Computed values

We ran DFT (r2SCAN) on scheelite-type SrMoO4 [I41/a] and found that its Frohlich binding (hole) is 279 meV and its Frohlich binding (electron) is 256 meV.
We ran DFT (r2SCAN) on ordered Cd0.75Zn0.25Se [P-43m] and found that its Frohlich binding (hole) is 27 meV and its Frohlich binding (electron) is 10 meV.
When S3 Sr1 [P-42_1m] is calculated with DFT (r2SCAN), the Frohlich binding (hole) is 102 meV and the Frohlich binding (electron) is 52 meV.
When zircon-type LuVO4 is calculated with DFT (r2SCAN), the Frohlich binding (hole) is 328 meV and the Frohlich binding (electron) is 166 meV.
We ran DFT (r2SCAN) on Ga1 In1 O3 [R-3] and found that its Frohlich binding (hole) is 290 meV and its Frohlich binding (electron) is 73 meV.
When β-Sr2SiO4 is calculated with DFT (r2SCAN), the Frohlich binding (hole) is 378 meV and the Frohlich binding (electron) is 140 meV.